Simulation summary

stannite-type CZTS by SevenNet-0 (machine-learned potential) => unit cell volume (16 atoms) 325.8 Å³
LaRhGe (Pmmn) by r2SCAN+rVV10 => unit cell volume 390.6 Å³, number of atoms in the cell 18
PrFe4Si2 (Pnma) by PBE => volume of the unit cell (Z = 4) 423.9 Å³
C₁₅H₁₄F₂N₂Si (P1̄) by r2SCAN+rVV10 => cell volume (68 atoms) 643.3 Å³
ZrGeSi₂O₈ (C2) by PBEsol => unit cell volume 411.8 Å³, number of formula units Z 2
Ni₂AgAl₃ (P3m1) by AM05 => unit cell volume 82.11 Å³, number of formula units Z 1
BiSbSTeSe (Cm) by BEEF-vdW => conventional cell volume (20 atoms) 630.1 Å³
ScAlN2 (P4/mmm) by r2SCAN => cell volume V 40.20 Å³, number of atoms in the cell 4, volume per atom 10.05 Å³
Hf2PdSi2 (P4/mbm) by BEEF-vdW => unit cell volume 166.9 Å³, number of formula units Z 2
Ca₃Ga₃As₄ (C2/m) by r2SCAN => volume of the conventional unit cell 943.6 Å³, number of formula units Z 4
LaY₃In₄O₁₂ (Pm) by SevenNet-0 (machine-learned potential) => cell volume (20 atoms) 273.7 Å³, volume per atom 13.69 Å³
HfZrTiRuN₄ (P2/m) by PET-OMAD-S (machine-learned potential) => volume of the conventional unit cell 83.58 Å³, number of formula units Z 1
Mg₃PbS₄ (Pm3̄m) by LAK => unit cell volume (Z = 1) 167.2 Å³
tungsten digermanide (WGe₂) (I4/mmm) by r2SCAN+rVV10 => cell volume (Z = 2) 89.58 Å³
BaCaS₂ (R3̄m) by HSE06 => cell volume (hexagonal axes, 12 atoms) 333.2 Å³, volume per atom 27.77 Å³
YVB4 (Pbam) by r2SCAN => volume of the conventional unit cell (24 atoms) 240.0 Å³
Ti5Ga4 (P63/mcm) by PET-MAD-S 1.6 (machine-learned potential) => unit-cell volume (Z = 2) 285.5 Å³
WMoS2Se2 (Cm) by PET-OMAD-S+D3(BJ) (machine-learned potential) => unit cell volume (12 atoms) 211.6 Å³
TlNbB₂O₆ (Pna2₁) by r2SCAN => unit-cell volume 548.0 Å³, number of atoms in the cell 40
U₂OSe₂ (P2₁2₁2₁) by r2SCAN+rVV10 => unit cell volume 459.2 Å³, number of atoms in the cell 20, volume per atom 22.96 Å³
Mg₃HgTe₄ (P4̄3m) by MACE-MPA-0 (machine-learned potential) => unit cell volume (8 atoms) 282.6 Å³
MgNi₂O₃(O₂) (Cmcm) by r2SCAN => volume of the unit cell (32 atoms) 407.4 Å³
Sb (Pm-3m) by PBEsol => unit-cell volume 28.75 Å³, number of atoms in the cell 1, volume per atom 28.75 Å³
Ni₂AsBr (P6̄m2) by r2SCAN => cell volume V (4 atoms) 65.58 Å³, volume per atom 16.39 Å³